tetragonal YTiCo (space group P4/nmm, tetragonal)
functional: r²SCAN
wavelength (dip in reflectance): 530 nm
reflectance (dip in reflectance): 43 %

tetragonal NiPtAl₂ (space group P4/mmm, tetragonal)
functional: r²SCAN
wavelength (dip in reflectance): 700 nm
reflectance (dip in reflectance): 39 %

cubic CrNiRuGa (space group F4̄3m, cubic)
functional: r²SCAN
wavelength (dip in reflectance): 410 nm
reflectance (dip in reflectance): 48 %

Zr2CrNiIr2Al2 (space group P-4m2)
functional: r²SCAN
wavelength (dip in reflectance): 500 nm
reflectance (dip in reflectance): 45 %

cubic ScNiCu₄ (space group F4̄3m, cubic)
functional: r²SCAN
wavelength (dip in reflectance): 450 nm
reflectance (dip in reflectance): 44 %

hexagonal Y₃Pd₂AuIn₃ (space group P6̄2m, hexagonal)
functional: r²SCAN
wavelength (dip in reflectance): 410 nm
reflectance (dip in reflectance): 44 %

hexagonal Mg₃Cu₄Ge₂ (space group P6̄2m, hexagonal)
functional: r²SCAN
wavelength (dip in reflectance): 440 nm
reflectance (dip in reflectance): 51 %

tetragonal Y₅Cu₃ (space group P4/mmm, tetragonal)
functional: r²SCAN
wavelength (dip in reflectance): 400 nm
reflectance (dip in reflectance): 31 %

rhombohedral Co₂Se₃ (space group R3̄c, rhombohedral)
functional: r²SCAN
wavelength (dip in reflectance): 740 nm
reflectance (dip in reflectance): 48 %

MgNi2As (space group Cmcm)
functional: r²SCAN
wavelength (dip in reflectance): 480 nm
reflectance (dip in reflectance): 41 %

ScNbRu2 (space group Fm-3m)
functional: r²SCAN
wavelength (dip in reflectance): 520 nm
reflectance (dip in reflectance): 53 %

TiFeCuAl (space group F-43m)
functional: r²SCAN
wavelength (dip in reflectance): 560 nm
reflectance (dip in reflectance): 46 %